Simulation summary

Within r²SCAN, BaLaB12 in P4/mmm is found to have an unscreened Drude plasma energy of 4.12 eV, a lowest unscreened intraband plasma energy over electric-field directions of 3.64 eV, a lowest plasmon frequency of 1.43 eV, an optical transparency window width ΔE above the plasmon of 0.63 eV, a percentage of solar radiation absorbed by an opaque slab of 60 % and a visible light transmittance of a 10 nm film of 67 %.

VNiPt in Pmmm was studied in r²SCAN, where its unscreened Drude plasma energy equals 4.76 eV, its lowest unscreened intraband plasma energy over electric-field directions equals 2.48 eV, its lowest plasmon frequency equals 12.25 eV, its percentage of solar radiation absorbed by an opaque slab equals 36 %, its visible light transmittance of a 10 nm film equals 9 % and its width of the hyperbolic frequency range equals 0.00 eV.

GdRh2Si2 in I4/mmm was studied in r²SCAN, where its unscreened Drude plasma energy equals 3.26 eV, its lowest plasmon frequency equals 17.82 eV, its localized surface plasmon resonance quality factor −ε1/ε2 at 633 nm equals 0.10, its percentage of solar radiation absorbed by an opaque slab equals 43 %, its visible light transmittance of a 10 nm film equals 30 % and its width of the hyperbolic frequency range equals 0.00 eV.

BaCuAl in Pnma was studied in r²SCAN, where its unscreened Drude plasma energy equals 2.41 eV, its lowest unscreened intraband plasma energy over electric-field directions equals 1.67 eV, its lowest plasmon frequency equals 9.42 eV, its localized surface plasmon resonance quality factor −ε1/ε2 at 633 nm equals 0.27, its percentage of solar radiation absorbed by an opaque slab equals 43 % and its visible light transmittance of a 10 nm film equals 32 %.

La₂Sc₂Bi₂P in I4/mmm was studied in r2SCAN+rVV10, where its unscreened Drude plasma energy equals 2.85 eV, its lowest unscreened intraband plasma energy over electric-field directions equals 2.47 eV, its lowest plasmon frequency equals 13.49 eV, its percentage of solar radiation absorbed by an opaque slab equals 57 %, its visible light transmittance of a 10 nm film equals 38 % and its width of the hyperbolic frequency range equals 0.00 eV.

MoNiIr in P21/m was studied in r²SCAN, where its unscreened Drude plasma energy equals 4.22 eV, its lowest unscreened intraband plasma energy over electric-field directions equals 3.68 eV, its percentage of solar radiation absorbed by an opaque slab equals 35 %, its visible light transmittance of a 10 nm film equals 11 %, its width of the hyperbolic frequency range equals 0.00 eV and its average interband ε₂ between 800 and 2500 nm equals 55.

Y₃Si₅ in Fdd2 was studied in r²SCAN, where its unscreened Drude plasma energy equals 2.55 eV, its lowest unscreened intraband plasma energy over electric-field directions equals 2.20 eV, its lowest plasmon frequency equals 16.01 eV, its percentage of solar radiation absorbed by an opaque slab equals 46 %, its visible light transmittance of a 10 nm film equals 21 % and its width of the hyperbolic frequency range equals 0.00 eV.

Ca2Au4GaAl3 in P-4m2 was studied in r²SCAN, where its unscreened Drude plasma energy equals 5.29 eV, its lowest unscreened intraband plasma energy over electric-field directions equals 2.99 eV, its lowest plasmon frequency equals 8.51 eV, its localized surface plasmon resonance quality factor −ε1/ε2 at 633 nm equals 0.78, its percentage of solar radiation absorbed by an opaque slab equals 27 % and its visible light transmittance of a 10 nm film equals 26 %.

Mg₂Ru₁₂P₇ in P6̄ was studied in r²SCAN, where its unscreened Drude plasma energy equals 0.98 eV, its lowest unscreened intraband plasma energy over electric-field directions equals 0.84 eV, its lowest plasmon frequency equals 23.37 eV, its percentage of solar radiation absorbed by an opaque slab equals 45 %, its visible light transmittance of a 10 nm film equals 18 % and its width of the hyperbolic frequency range equals 0.00 eV.

Within r²SCAN, BaSrCa2Zn in P4/mmm is found to have an unscreened Drude plasma energy of 2.51 eV, a lowest unscreened intraband plasma energy over electric-field directions of 2.43 eV, a lowest plasmon frequency of 3.93 eV, an optical transparency window width ΔE above the plasmon of 0.00 eV, a localized surface plasmon resonance quality factor −ε1/ε2 at 633 nm of 0.77 and a percentage of solar radiation absorbed by an opaque slab of 39 %.

Within r²SCAN, Hf₃Cu₈ in Pnma is found to have an unscreened Drude plasma energy of 1.90 eV, a lowest unscreened intraband plasma energy over electric-field directions of 1.84 eV, a lowest plasmon frequency of 14.56 eV, a localized surface plasmon resonance quality factor −ε1/ε2 at 633 nm of 0.37, a percentage of solar radiation absorbed by an opaque slab of 36 % and a visible light transmittance of a 10 nm film of 25 %.

Mg₄RhCu in I422 was studied in r²SCAN, where its unscreened Drude plasma energy equals 3.34 eV, its lowest unscreened intraband plasma energy over electric-field directions equals 2.79 eV, its lowest plasmon frequency equals 9.94 eV, its localized surface plasmon resonance quality factor −ε1/ε2 at 633 nm equals 0.55, its percentage of solar radiation absorbed by an opaque slab equals 30 % and its visible light transmittance of a 10 nm film equals 26 %.

Within r²SCAN, Sr₂CaRh₄Sn₃ in P4̄m2 is found to have an unscreened Drude plasma energy of 2.94 eV, a lowest unscreened intraband plasma energy over electric-field directions of 2.82 eV, a lowest plasmon frequency of 12.38 eV, a localized surface plasmon resonance quality factor −ε1/ε2 at 633 nm of 0.03, a percentage of solar radiation absorbed by an opaque slab of 45 % and a visible light transmittance of a 10 nm film of 29 %.

Within r²SCAN, CuGaSn in R-3m is found to have an unscreened Drude plasma energy of 7.86 eV, a lowest unscreened intraband plasma energy over electric-field directions of 7.76 eV, a lowest plasmon frequency of 14.28 eV, a localized surface plasmon resonance quality factor −ε1/ε2 at 633 nm of 0.89, a percentage of solar radiation absorbed by an opaque slab of 23 % and a visible light transmittance of a 10 nm film of 11 %.

Within r²SCAN, Ba₂Zn₃Ga₅ in Ibam is found to have an unscreened Drude plasma energy of 4.15 eV, a lowest unscreened intraband plasma energy over electric-field directions of 3.77 eV, a lowest plasmon frequency of 11.38 eV, a localized surface plasmon resonance quality factor −ε1/ε2 at 633 nm of 0.10, a percentage of solar radiation absorbed by an opaque slab of 38 % and a visible light transmittance of a 10 nm film of 24 %.

Within r2SCAN+rVV10, Y4InS2 in Cmcm is found to have an unscreened Drude plasma energy of 2.58 eV, a lowest unscreened intraband plasma energy over electric-field directions of 1.75 eV, a lowest plasmon frequency of 13.43 eV, a percentage of solar radiation absorbed by an opaque slab of 51 %, a visible light transmittance of a 10 nm film of 36 % and a width of the hyperbolic frequency range of 0.00 eV.

Ti₃Rh₂Ir in P4/mmm was studied in r²SCAN, where its unscreened Drude plasma energy equals 4.06 eV, its lowest unscreened intraband plasma energy over electric-field directions equals 3.33 eV, its lowest plasmon frequency equals 11.46 eV, its percentage of solar radiation absorbed by an opaque slab equals 42 %, its visible light transmittance of a 10 nm film equals 20 % and its width of the hyperbolic frequency range equals 0.00 eV.

Within r²SCAN, LiMgHf2Rh4 in R-3m is found to have an unscreened Drude plasma energy of 4.75 eV, a lowest plasmon frequency of 10.74 eV, a localized surface plasmon resonance quality factor −ε1/ε2 at 633 nm of 0.61, a percentage of solar radiation absorbed by an opaque slab of 39 %, a visible light transmittance of a 10 nm film of 43 % and a width of the hyperbolic frequency range of 0.00 eV.

Pd4B in C2/c was studied in r²SCAN, where its unscreened Drude plasma energy equals 5.28 eV, its lowest unscreened intraband plasma energy over electric-field directions equals 4.93 eV, its lowest plasmon frequency equals 23.72 eV, its localized surface plasmon resonance quality factor −ε1/ε2 at 633 nm equals 0.48, its percentage of solar radiation absorbed by an opaque slab equals 35 % and its visible light transmittance of a 10 nm film equals 30 %.

Within r²SCAN, AgZn₄Ga in C2/c is found to have an unscreened Drude plasma energy of 6.89 eV, a lowest unscreened intraband plasma energy over electric-field directions of 6.31 eV, a lowest plasmon frequency of 11.94 eV, a localized surface plasmon resonance quality factor −ε1/ε2 at 633 nm of 0.95, a percentage of solar radiation absorbed by an opaque slab of 19 % and a visible light transmittance of a 10 nm film of 10 %.

UFe₂P₂ in I4/mmm was studied in r²SCAN, where its unscreened Drude plasma energy equals 3.53 eV, its lowest unscreened intraband plasma energy over electric-field directions equals 3.29 eV, its lowest plasmon frequency equals 18.47 eV, its percentage of solar radiation absorbed by an opaque slab equals 48 %, its visible light transmittance of a 10 nm film equals 27 % and its width of the hyperbolic frequency range equals 0.00 eV.

Pd₂Ag₃ in P2₁/m was studied in r²SCAN, where its unscreened Drude plasma energy equals 5.45 eV, its lowest unscreened intraband plasma energy over electric-field directions equals 4.72 eV, its localized surface plasmon resonance quality factor −ε1/ε2 at 633 nm equals 0.50, its percentage of solar radiation absorbed by an opaque slab equals 34 %, its visible light transmittance of a 10 nm film equals 29 % and its width of the hyperbolic frequency range equals 0.00 eV.

La₂Zn₅Al₃ in P4̄m2 was studied in r²SCAN, where its unscreened Drude plasma energy equals 4.32 eV, its lowest unscreened intraband plasma energy over electric-field directions equals 3.93 eV, its lowest plasmon frequency equals 12.99 eV, its localized surface plasmon resonance quality factor −ε1/ε2 at 633 nm equals 0.03, its percentage of solar radiation absorbed by an opaque slab equals 39 % and its visible light transmittance of a 10 nm film equals 19 %.

Within r²SCAN, Sr₂NiPt₂ in Immm is found to have an unscreened Drude plasma energy of 3.37 eV, a lowest unscreened intraband plasma energy over electric-field directions of 2.43 eV, a lowest plasmon frequency of 10.84 eV, a percentage of solar radiation absorbed by an opaque slab of 49 %, a visible light transmittance of a 10 nm film of 35 % and a width of the hyperbolic frequency range of 0.00 eV.

Within r²SCAN, CaCu₂Zn₅ in Immm is found to have an unscreened Drude plasma energy of 6.86 eV, a lowest unscreened intraband plasma energy over electric-field directions of 6.52 eV, a lowest plasmon frequency of 11.36 eV, a localized surface plasmon resonance quality factor −ε1/ε2 at 633 nm of 2.0, a percentage of solar radiation absorbed by an opaque slab of 17 % and a visible light transmittance of a 10 nm film of 32 %.

Within r²SCAN, Sc4BiP3 in P63/mmc is found to have an unscreened Drude plasma energy of 2.92 eV, a lowest unscreened intraband plasma energy over electric-field directions of 1.00 eV, a lowest plasmon frequency of 17.00 eV, a percentage of solar radiation absorbed by an opaque slab of 54 %, a visible light transmittance of a 10 nm film of 31 % and a width of the hyperbolic frequency range of 0.20 eV.

Within r²SCAN, Ni₃PdO in Pm3̄m is found to have an unscreened Drude plasma energy of 2.61 eV, a percentage of solar radiation absorbed by an opaque slab of 46 %, a visible light transmittance of a 10 nm film of 25 % and an average interband ε₂ between 800 and 2500 nm of 31.

Pd₈Au in I4/mmm was studied in r²SCAN, where its unscreened Drude plasma energy equals 5.99 eV, its lowest plasmon frequency equals 23.16 eV, its localized surface plasmon resonance quality factor −ε1/ε2 at 633 nm equals 0.82, its percentage of solar radiation absorbed by an opaque slab equals 26 %, its visible light transmittance of a 10 nm film equals 23 % and its width of the hyperbolic frequency range equals 0.00 eV.

Within r2SCAN+rVV10, La5SnBi4 in I4/m is found to have an unscreened Drude plasma energy of 2.44 eV, a lowest unscreened intraband plasma energy over electric-field directions of 2.23 eV, a lowest plasmon frequency of 9.55 eV, a percentage of solar radiation absorbed by an opaque slab of 61 %, a visible light transmittance of a 10 nm film of 43 % and a width of the hyperbolic frequency range of 0.00 eV.

Ca₂Ag₂Sn₃ in Cmcm was studied in r²SCAN, where its unscreened Drude plasma energy equals 3.72 eV, its lowest unscreened intraband plasma energy over electric-field directions equals 2.74 eV, its lowest plasmon frequency equals 11.65 eV, its percentage of solar radiation absorbed by an opaque slab equals 49 %, its visible light transmittance of a 10 nm film equals 22 % and its width of the hyperbolic frequency range equals 0.00 eV.

Within r²SCAN, TiRhPt₄ in C2/m is found to have an unscreened Drude plasma energy of 4.74 eV, a lowest unscreened intraband plasma energy over electric-field directions of 4.37 eV, a localized surface plasmon resonance quality factor −ε1/ε2 at 633 nm of 0.17, a percentage of solar radiation absorbed by an opaque slab of 30 %, a visible light transmittance of a 10 nm film of 12 % and a width of the hyperbolic frequency range of 0.00 eV.

Within r²SCAN, FeCoRh in I4mm is found to have an unscreened Drude plasma energy of 5.87 eV, a lowest plasmon frequency of 8.61 eV, a localized surface plasmon resonance quality factor −ε1/ε2 at 633 nm of 0.14, a percentage of solar radiation absorbed by an opaque slab of 37 %, a visible light transmittance of a 10 nm film of 19 % and a width of the hyperbolic frequency range of 0.00 eV.